Calculated properties

Task: estimate the DFT (PBE) result for strontium lanthanum tin oxide (SrLaSn2O6) (R32).
Answer: cell volume (hexagonal axes) 439.7 Å³ and number of atoms in the cell 30

Q: What does r2SCAN meta-GGA give for Cl2LaO2Sb (Cm)?
A: The unit cell volume (Z = 2) is 238.3 Å³.

Q: What does r2SCAN meta-GGA give for sodium lithium arsenide (Na3Li3As2) (P21/m)?
A: The unit cell volume (16 atoms) is 323.2 Å³.

Q: What does PET-MAD-S 1.6 (machine-learned potential) give for tantalum niobium carbide (Ta2NbC3) (P-6m2)?
A: The unit cell volume is 156.5 Å³ and the number of formula units Z is 2.

Q: What does r2SCAN+rVV10 give for AsSb3Y4 (Cmmm)?
A: The volume of the unit cell is 452.0 Å³, the number of formula units Z is 2 and the volume per atom is 28.25 Å³.

Q: What does DFT-LDA give for CdPb4STe4 (R-3m)?
A: The unit cell volume (hexagonal axes) is 879.3 Å³, the number of formula units Z is 3 and the volume per atom is 29.31 Å³.

Task: estimate the r2SCAN meta-GGA result for B2 RuGa (Pm-3m).
Answer: unit cell volume (Z = 1) 26.96 Å³

Q: What does r2SCAN meta-GGA give for potassium sulfide (KS8) (I-4m2)?
A: The volume of the conventional unit cell (18 atoms) is 531.6 Å³.

Q: What does DFT-LDA give for intermetallic Ni5Au (P4/mmm)?
A: The unit cell volume is 67.47 Å³, the number of formula units Z is 1 and the volume per atom is 11.25 Å³.

Task: estimate the r2SCAN meta-GGA result for intermetallic Pr2Pd2Cd (P4/mbm).
Answer: conventional cell volume (Z = 2) 241.0 Å³

Task: estimate the MACE-MPA-0 (machine-learned potential) result for intermetallic Cu4Zn3 (I4/mmm).
Answer: unit cell volume (Z = 2) 181.4 Å³

Task: estimate the HSE06 hybrid DFT result for AlAs3In3P (Pmm2).
Answer: volume of the conventional unit cell 209.9 Å³, number of formula units Z 1 and volume per atom 26.24 Å³

Q: What does r2SCAN meta-GGA give for intermetallic GdCo3 (C2/m)?
A: The unit-cell volume (Z = 6) is 357.6 Å³ and the volume per atom is 14.90 Å³.

Q: What does r2SCAN meta-GGA give for O2SY2 (Amm2)?
A: The unit-cell volume is 177.1 Å³ and the number of formula units Z is 2.

Q: What does TM give for intermetallic Ti2MoRu (P4/mmm)?
A: The unit cell volume is 60.00 Å³ and the number of atoms in the cell is 4.

Q: What does MACE-MPA-0 (machine-learned potential) give for Ge4Se6Sn (C2/m)?
A: The volume of the conventional unit cell (22 atoms) is 558.4 Å³.